First-principles data

formula; space group; method; result
Nb4KO6; P4/mmm; r2SCAN meta-GGA; "single-crystal elastic constant C11 456 GPa; single-crystal elastic constant C12 87.4 GPa; single-crystal elastic constant C13 96.4 GPa; single-crystal elastic constant C33 317 GPa; single-crystal elastic constant C44 72.2 GPa; single-crystal elastic constant C66 111 GPa"
PdIr4La2As3; P-4m2; r2SCAN meta-GGA; "single-crystal elastic constant C11 228 GPa; single-crystal elastic constant C12 123 GPa; single-crystal elastic constant C13 142 GPa; single-crystal elastic constant C33 254 GPa; single-crystal elastic constant C44 62.9 GPa; single-crystal elastic constant C66 63.0 GPa"
Ca5As8; C2/m; r²SCAN+rVV10; single-crystal elastic constant C46 12.3 GPa
C28H18N4O8Zn2; P-1; r²SCAN+rVV10; "single-crystal elastic constant C24 3.6 GPa; single-crystal elastic constant C25 8.0 GPa; single-crystal elastic constant C26 6.5 GPa; single-crystal elastic constant C34 3.4 GPa; single-crystal elastic constant C35 12.2 GPa; single-crystal elastic constant C36 6.2 GPa"
GaZn2Sr5; I4/mcm; r2SCAN meta-GGA; "single-crystal elastic constant C11 39.6 GPa; single-crystal elastic constant C12 17.4 GPa; single-crystal elastic constant C13 15.5 GPa; single-crystal elastic constant C33 38.4 GPa; single-crystal elastic constant C44 17.4 GPa; single-crystal elastic constant C66 13.2 GPa"
ZnPt2Zr; Pmmn; r2SCAN meta-GGA; "single-crystal elastic constant C11 297 GPa; single-crystal elastic constant C12 98.7 GPa; single-crystal elastic constant C13 174 GPa; single-crystal elastic constant C22 355 GPa; single-crystal elastic constant C23 119 GPa; single-crystal elastic constant C33 279 GPa"
Bi2Mn2Ca; P21/m; r2SCAN meta-GGA; "single-crystal elastic constant C44 16.3 GPa; single-crystal elastic constant C55 26.0 GPa; single-crystal elastic constant C66 9.0 GPa; single-crystal elastic constant C15 -1.1 GPa; single-crystal elastic constant C25 -11.3 GPa; single-crystal elastic constant C35 7.6 GPa"
Th2Ta2O9; C2221; r2SCAN meta-GGA; "single-crystal elastic constant C11 317 GPa; single-crystal elastic constant C12 155 GPa; single-crystal elastic constant C13 151 GPa; single-crystal elastic constant C22 250 GPa; single-crystal elastic constant C23 103 GPa; single-crystal elastic constant C33 395 GPa"